Calculated properties

crystal	space group	theory	magnetic moment [μB/formula unit]
BaSrNF	R3m, #160	r²SCAN	0.00
Zr2Zn2Sn	Pmmm	r²SCAN	0.00